Computed values

| Crystal | Symmetry | Method | Result |
|---|---|---|---|
| tetragonal RbCdSb | P4/nmm | GGA-PBEsol | volume of the unit cell (Z = 2) 197.7 Å³ |
| orthorhombic Mg2CdHg2Te5 | C222 | GGA-PBEsol | volume of the unit cell 1358 Å³; number of formula units Z 4 |
| TaNb2N3 | Cm | GGA-PBE | volume of the unit cell (Z = 2) 131.2 Å³ |
| NiAgRu2 | P4/mmm | r²SCAN | volume of the unit cell 54.58 Å³; number of formula units Z 1 |
| Y6ScGaN8 | P2/m | PET-OMAD-S (machine-learned potential) | volume of the unit cell 213.0 Å³; number of formula units Z 1 |
| orthorhombic CaMg2Se3 | Immm | PET-MAD-S 1.6 (machine-learned potential) | volume of the unit cell (Z = 2) 269.5 Å³; volume per atom 22.46 Å³ |
| tetragonal BaBiMnFeO5 | P4/nmm | r2SCAN+U | volume of the unit cell (18 atoms) 247.1 Å³; volume per atom 13.73 Å³ |
| monoclinic AsSbSeTe2 | C2/m | r2SCAN+D3(BJ) | volume of the unit cell 574.7 Å³; number of atoms in the cell 20 |
| cubic CoSe2 | - | AM05 | volume of the unit cell 187.8 Å³; number of formula units Z 4 |
| monoclinic TiSn2SiO8 | C2/m | GGA-PBE | volume of the unit cell (Z = 2) 261.8 Å³; volume per atom 10.91 Å³ |
| orthorhombic W3Nb | Cmcm | r²SCAN | volume of the unit cell (16 atoms) 262.0 Å³; volume per atom 16.38 Å³ |
| Ag4Ga | I-42m | r²SCAN | volume of the unit cell (10 atoms) 186.1 Å³ |
| orthorhombic TiWO5 | P212121 | r2SCAN+rVV10 | volume of the unit cell (Z = 4) 312.8 Å³; volume per atom 11.17 Å³ |
| triclinic Mn2F5 | P-1 | GGA-PBE | volume of the unit cell (Z = 2) 193.3 Å³ |
| Pb2Bi2S5 | P-3m1 | r2SCAN+rVV10 | volume of the unit cell 459.7 Å³; number of atoms in the cell 18 |
| orthorhombic YSc5Rh3Pd3 | Imm2 | PET-MAD-S 1.6 (machine-learned potential) | volume of the unit cell 426.5 Å³; number of atoms in the cell 24 |